| formula | theory | computed band gap of PtSe₂ [eV] | computed band gap of ZrNCl [eV] |
|---|---|---|---|
| zirconium nitride chloride/platinum diselenide heterobilayer | HSE06 with r2SCAN's spin-orbit shift | 1.741 | 2.881 |